Calculated properties

Task: estimate the PBEsol result for trigonal LaCuS2 [P3m1].
Answer: lowest eigenvalue of the piezoelectric strain tensor d_3jk (field along polar axis 3) -0.5 pC/N, highest piezoelectric coupling k² for thickness-shear vibration 0.9 %, max. clamped-film piezoelectric constant e31,f 0.24 C/m² and max. harvester FoM e31,f²/ε 0.4 GPa

Task: estimate the PBEsol result for monoclinic LaBiNb2O8 [C2].
Answer: lowest eigenvalue of the piezoelectric strain tensor d_3jk (field along polar axis 3) -16.7 pC/N, highest piezoelectric coupling k² for thickness-shear vibration 13.8 %, max. clamped-film piezoelectric constant e31,f 2.03 C/m² and max. harvester FoM e31,f²/ε 13.3 GPa